When Cu2ZnSnS4 (copper zinc tin sulfide) in #5 is calculated with B3PW91 (remark: doubtful: it includes the strain energy of another functional's geometry), the energy difference ΔE with respect to the I-42m ordered configuration is -2.863 meV/atom.
When Cs4SrCaMg2Bi4 in #5 is calculated with GGA-PBEsol, the energy difference ΔE with respect to the I-42m ordered configuration is 2.907 meV/atom.